Computed values

compound & symmetry & theory & ΔE$_{hull}$ [meV atom⁻¹] & E$_{coh}$ [eV per atom] & crystal density [g/cm³] & SOC-corrected formation energy [eV per atom] \\
\hline
Cu$_2$AmO$_{10}$P$_2$ & C2/m, monoclinic & r2SCAN meta-GGA & 32 & 4.96 & 5.02 & -1.985 \\